Calculated properties

Ba$_2$GeAs$_2$ (P2$_1$/c) was studied in mBJ, where its median energy of the optical transitions equals 3.407 eV.

Within HSE06, Rb2Al2SeS3 (P1) is found to have a median energy of the optical transitions of 8.249 eV and an energy of mixing from RbAlS2 and RbAlSe2 in the C2/c structure of 1.399 meV/atom.

HfSn$_4$S$_4$Se$_6$ (P3m1) (+1% biaxial strain in the (0001) plane) was studied in rev-vdW-DF2, where its median energy of the optical transitions equals 3.661 eV, its energy relative to the unstrained cell equals 1.866 meV/atom and its mean in-plane stress, positive in tension equals 1.226 GPa.

Within r²SCAN, FrK$_2$AgAu$_2$Bi$_2$ (C2/m) is found to have a median energy of the optical transitions of 2.783 eV.